Calculated properties

We ran r²SCAN on Ag4Cu2AsPSe8 in C2 and found that its cell volume V is 762.0 Å³ and its number of atoms in the cell is 32. When Li3HoO3 in No. 167 is calculated with r²SCAN, the cell volume V (hexagonal axes, Z = 6) is 428.8 Å³. We ran MACE-MPA-0 (machine-learned potential) on Ag5CuSn2 in No. 25 and found that its cell volume V (8 atoms) is 149.1 Å³ and its volume per atom is 18.63 Å³. When Hf3ZrN2 in No. 38 is calculated with GGA-PBE, the cell volume V is 188.6 Å³ and the number of formula units Z is 2. When HfSnSe2Te2 in P-3m1 is calculated with LDA, the cell volume V is 156.9 Å³ and the number of atoms in the cell is 6. When Sc2O3 in No. 164 is calculated with LDA, the cell volume V is 52.38 Å³ and the number of formula units Z is 1. When YTeI in Pmmn is calculated with rVV10, the cell volume V (Z = 2) is 230.1 Å³. When Mg2CdHgSe4 in No. 82 is calculated with r²SCAN, the cell volume V (16 atoms) is 442.6 Å³. When AgIn2AsSe2 in No. 119 is calculated with r²SCAN+rVV10, the cell volume V (Z = 2) is 333.6 Å³. We ran rVV10 on CdTeMoO6 in No. 18 and found that its cell volume V (Z = 2) is 259.9 Å³. When Br in Cmce is calculated with r²SCAN+D3(BJ), the cell volume V (8 atoms) is 250.3 Å³. When RbCl in No. 194 is calculated with LDA, the cell volume V (4 atoms) is 160.3 Å³ and the volume per atom is 40.08 Å³. When W4Se5Te3 in No. 6 is calculated with rev-vdW-DF2, the cell volume V is 270.7 Å³ and the number of formula units Z is 1. When La4Co2Ni5 in No. 10 is calculated with r²SCAN, the cell volume V is 210.6 Å³, the number of formula units Z is 1 and the volume per atom is 19.15 Å³. When Sn2Ge5C in No. 160 is calculated with GGA-PBEsol, the cell volume V (hexagonal axes) is 537.0 Å³ and the number of formula units Z is 3. When CsNbF6 in R-3 is calculated with MACE-MPA-0 (machine-learned potential) (remark: doubtful), the cell volume V (hexagonal axes, Z = 3) is 506.4 Å³. When LaPdAl3 in No. 107 is calculated with PET-MAD-S 1.6 (machine-learned potential), the cell volume V is 203.7 Å³ and the number of formula units Z is 2. When YRuIn5 in No. 123 is calculated with GGA-PBEsol, the cell volume V is 156.1 Å³, the number of formula units Z is 1 and the volume per atom is 22.31 Å³. When Au2CuSnTe4 in No. 121 is calculated with PET-MAD-S 1.6 (machine-learned potential), the cell volume V (16 atoms) is 485.8 Å³. When NaVN2 in No. 122 is calculated with GGA-PBEsol, the cell volume V (Z = 4) is 214.7 Å³ and the volume per atom is 13.42 Å³. When InGa5N4 in No. 36 is calculated with r²SCAN, the cell volume V is 544.4 Å³, the number of formula units Z is 4 and the volume per atom is 13.61 Å³. We ran r²SCAN on LiBrO4 in No. 82 and found that its cell volume V (Z = 2) is 202.0 Å³. We ran r²SCAN+rVV10 on Sr2HfSi2O8 in No. 166 and found that its cell volume V (hexagonal axes, 39 atoms) is 466.4 Å³ and its volume per atom is 11.96 Å³. We ran r²SCAN on RbLiBeF4 in No. 33 and found that its cell volume V is 398.2 Å³, its number of atoms in the cell is 28 and its volume per atom is 14.22 Å³.